Crystal, Symmetry, Theory, Result
Mo6PbSe4S4, P-1, PET-OMat-S (machine-learned potential), unit cell volume 309.5 Å³; number of atoms in the cell 15
LiMgBO3, P213, r2SCAN, cell volume (24 atoms) 246.7 Å³; volume per atom 10.28 Å³
niobium vanadium sulfide (Nb3VS10), Pm, rev-vdW-DF2, unit cell volume 311.6 Å³; number of atoms in the cell 14
potassium barium phosphide (KBaP), P-62m, r2SCAN, unit cell volume (9 atoms) 295.8 Å³
Li3NdBi2 intermetallic, P-3m1, r2SCAN, unit cell volume (6 atoms) 142.4 Å³
Cs4Pd2TeSe3, Pm, HSE06, unit cell volume 345.9 Å³; number of atoms in the cell 10
magnesium zinc platinum silicide (MgZnPt3Si), R3m, PET-OMAD-S (machine-learned potential), "volume of the conventional unit cell (hexagonal axes, 18 atoms) 279.6 Å³"
cadmium ferrite (CdFe2O4), -, rev-vdW-DF2, unit cell volume (Z = 8) 661.4 Å³
NiAl, Pmmn, PBEsol, unit-cell volume (4 atoms) 48.76 Å³; volume per atom 12.19 Å³
K2Cd6Sn3, P-62m, r2SCAN+rVV10, cell volume V (11 atoms) 309.9 Å³
YHf2Ir2, Fmmm, optB88-vdW, unit-cell volume 434.5 Å³; number of formula units Z 4
SnSi3Ge3C, Cm, HSE06, conventional cell volume (16 atoms) 312.2 Å³; volume per atom 19.51 Å³
Li2AsBiO6, R3, r2SCAN+rVV10, "unit-cell volume (hexagonal axes, 30 atoms) 320.9 Å³"
TaPt3 intermetallic, Pm-3m, LDA, unit cell volume 60.30 Å³; number of formula units Z 1; volume per atom 15.08 Å³
lutetium copper germanide (LuCuGe), P63/mmc, r2SCAN+SOC, conventional cell volume (6 atoms) 107.4 Å³; volume per atom 17.89 Å³
Zn2AsBr, I-42d, r2SCAN+rVV10, cell volume 391.2 Å³; number of atoms in the cell 16
V2CrFe intermetallic, Fm-3m, HSE06, volume of the conventional unit cell 185.5 Å³; number of atoms in the cell 16
Hf2N2O, I4/mmm, r2SCAN, unit cell volume 171.5 Å³; number of formula units Z 2
Hg2ZnTeSe2, Cmc21, r2SCAN+rVV10, unit cell volume 684.2 Å³; number of atoms in the cell 24
calcium zirconium titanium oxide (Ca2ZrTiO6), R3, r2SCAN, volume of the conventional unit cell (hexagonal axes) 368.7 Å³; number of formula units Z 3
Na6HgSn2, C2/m, r2SCAN, unit-cell volume (Z = 2) 516.2 Å³
otavite (CdCO3), R-3c, LDA, unit-cell volume (hexagonal axes) 326.4 Å³; number of atoms in the cell 30; volume per atom 10.88 Å³
hafnium iridium silicide (Hf2IrSi2), C2/m, PBEsol, cell volume V (20 atoms) 324.0 Å³
titanium nickel phosphide (Ti4Ni2P3), Amm2, r2SCAN+rVV10, conventional cell volume 233.8 Å³; number of formula units Z 2; volume per atom 12.99 Å³